Task: estimate the vdW-DF2 result for NbCo₂Cu (110) (Fm-3m) (6.1 Å film) (remark: doubtful: it includes the strain energy of another functional's geometry).
Answer: specific surface energy 1.95 J/m^2

Task: estimate the N12-SX result for ordered AgCl₀.₅Br₀.₅ (100) (Fmm2) (11.2 Å film) (remark: doubtful: it includes the strain energy of another functional's geometry).
Answer: specific surface energy 0.06 J/m^2

Q: What does r2SCAN give for PdAg (10-12) (P6₃/mmc)?
A: The specific surface energy is 1.32 J/m^2.

Task: estimate the r²SCAN+U result for the (101) surface of AgCoPtO4 (Imma) (ending in half a plane of Co over Ag).
Answer: specific surface energy 1.54 J/m^2

Q: What does r²SCAN+U give for Ni₂MnTiO₆ (01-12) (R3)?
A: The specific surface energy is 1.35 J/m^2.

Q: What does r2SCAN give for MnAu₃Al (10-1) (P2₁/m)?
A: The specific surface energy is 1.04 J/m^2.

Q: What does vdW-DF-cx give for TiTaSb (001) (I4/mmm) (14.3 Å film) (remark: doubtful: it includes the strain energy of another functional's geometry)?
A: The specific surface energy is 1.02 J/m^2.

Task: estimate the PBEsol result for the (110) surface of C15 ZrCr2 (Fd-3m) (no spin).
Answer: specific surface energy 2.93 J/m^2

Q: What does HSE03 give for Sc₈Ta (001) (I4/mmm) (9.0 Å film) (remark: doubtful: it includes the strain energy of another functional's geometry)?
A: The specific surface energy is 1.21 J/m^2.

Task: estimate the r2SCAN result for Hf₂V₂C₃ (101) (C2/m).
Answer: specific surface energy 2.38 J/m^2

Q: What does r2SCAN give for the (001) surface of YZr2N3 (P4/nmm)?
A: The specific surface energy is 1.04 J/m^2.

Task: estimate the PBEsol result for MoRh (110) (P4/mmm) (11.5 Å film).
Answer: specific surface energy 3.23 J/m^2

Task: estimate the PBEsol result for orthorhombic magnesium germanium nitride (120).
Answer: specific surface energy 1.86 J/m^2

Task: estimate the r2SCAN result for the (001) surface of Sr2Al2SiO7 (P-421m).
Answer: specific surface energy 1.30 J/m^2

Task: estimate the r2SCAN result for BaPt₅Ge₂ (001) (Immm).
Answer: specific surface energy 1.07 J/m^2

Q: What does r2SCAN give for a (100)-oriented surface of CoPSe (cobalt phosphoselenide) (Pbca) (top layer PSe, then Co)?
A: The specific surface energy is 1.21 J/m^2.